DFT results

amorphous hafnium scandium oxide (Sc/(Hf+Sc) = 0.18)
functional: r2SCAN+rVV10
remark: a learned potential made the glass
harmonic heat capacity (500 K): 0.350 J/(g K)
harmonic heat capacity (600 K): 0.361 J/(g K)

Rb2UI2Br4 (C2/m)
functional: r2SCAN+U
band centre from the valence band top (filled shells, I 5p): -1.14 eV
electrons per atom (filled shells, Br 4p): 5.4
band centre from the valence band top (filled shells, Br 4p): -1.98 eV